BeHg3TeS3 in Amm2 by PET-OMAD-S+D3(BJ) (machine-learned potential) -> conventional cell volume (Z = 2) 374.6 Å³
TaMo3Ru4Au4 in Imm2, orthorhombic by r2SCAN meta-GGA -> unit cell volume 380.9 Å³, number of formula units Z 2, volume per atom 15.87 Å³
WSnTe4 in P-6m2, hexagonal by rev-vdW-DF2 -> unit cell volume 168.6 Å³, number of atoms in the cell 6
TaCuGa2 in P4/mmm by r2SCAN+D3(BJ)-ATM -> conventional cell volume 57.65 Å³, number of atoms in the cell 4